r2SCAN meta-GGA run on Sr5BiNi2O10 (I4/mmm) finished: absolute value of the spin moment μS at the Ni site (SOC included) = 0.66 μB, total spin magnetic moment with spin-orbit coupling = 1.00 μB per formula unit
r2SCAN meta-GGA run on Gd₉Bi₅O₅ (P4/n, #85) finished: absolute value of the spin moment μS at the Gd site (SOC included) = 6.85 μB
r2SCAN+rVV10 run on LiTl₂RuCl₆ (P3̄m1, #164) finished: absolute value of the spin moment μS at the Ru site (SOC included) = 0.71 μB